DFT results

| Crystal | Symmetry | Case | Functional | Remark | DFT-RPBE energy of side-by-side CO$_{2}$ dissociation products [eV] |
|---|---|---|---|---|---|
| K2GeAs2 | Ibam | (010) surface | RPBE | on (010), C nearest to K, O to As and K | 1.28 |